Simulation summary

formula; space group; case; theory; remark; result
TiPt₁₂Zn₃; P4/mmm, tetragonal; -; DFT (r2SCAN); -; "Ti 3d projected DOS at the Fermi level (states/eV per Ti atom) 0.39; Pt 5d projected DOS at the Fermi level (states/eV per Pt atom) 0.81; Zn 3d projected DOS at the Fermi level (states/eV per Zn atom) 0.014"
Sr₂Pt₄Al₃Sn; P-4m2, tetragonal; -; DFT (r2SCAN); -; calculated band gap 0.0 eV
Sr₅O(AsO₄)₃; P6₃/m, hexagonal; -; r2SCAN and HSE06; -; ε_s 9
MgLu₃O; Pm-3m, cubic; -; DFT-PBEsol; without LO-TO splitting; ω_max(Γ) 382 cm^-1
Nb₅Pt₃O; P6₃/mcm, hexagonal; -; DFT (r2SCAN); -; "stiffness matrix element C11 345 GPa; stiffness matrix element C12 235 GPa; stiffness matrix element C13 168 GPa; stiffness matrix element C33 395 GPa; stiffness matrix element C44 72.6 GPa"
Ba₂TiS₄(100) surface; Pnma, orthorhombic; top layer S (out of BaS), then Ba (out of BaS), Ba, 2 S, S, Ti, Ti, S, 2 S, Ba, BaS, BaS and Ba, from the bulk band edges; r2SCAN+rVV10; -; CBM depth below vacuum 2.5 eV
AlCr2S4; Fd-3m; -; DFT (r2SCAN); -; formation enthalpy -1.1 eV per atom
C₁₄H₁₄ClNO₆; P-1, triclinic; -; r2SCAN+rVV10; -; "E_above_hull 237 meV per atom; cohesive energy 4.93 eV per atom; calculated density 1.64 g cm⁻³"
6H-ZnS; P63mc; -; DFT (r2SCAN); -; "stiffness matrix element C11 130 GPa; stiffness matrix element C12 60.1 GPa; stiffness matrix element C13 45.3 GPa; stiffness matrix element C33 148 GPa; stiffness matrix element C44 30.6 GPa"
Ca₂LaUS₆; R3, rhombohedral; -; r2SCAN+rVV10; -; in-plane (ab) electron effective mass 10 m₀
CuCrO4; C2/c; -; DFT (r2SCAN); -; volume per atom 14 Å³/atom
ferroelectric orthorhombic zirconium dioxide; -; Niᵢ defect, under the most favorable growth conditions for the defect; r2SCAN with HSE06 band edges; further charges may be stable; defect formation energy with E_F halfway between the VBM and CBM 2.63 eV
Be₂Zn₂STe₃; Pmm2, orthorhombic; -; PET-MAD-S 1.6 (machine-learned potential); -; volume per atom 23 Å³/atom
AlW on amorphous ZrO2; -; -; r2SCAN with HSE06 band edges; "a learned potential made the glass; doubtful"; hole injection barrier 4.277 eV
LaNiAl₃; I4mm, tetragonal; -; DFT (r2SCAN); -; "real dielectric function ε_1(633 nm) -1.8; imaginary part of the dielectric constant at a wavelength of 633 nm 20"
C₁₃H₁₆O₄; P-1, triclinic; -; r2SCAN+rVV10; -; "E_above_hull 186 meV per atom; cohesive energy 4.79 eV per atom; calculated density 1.39 g cm⁻³"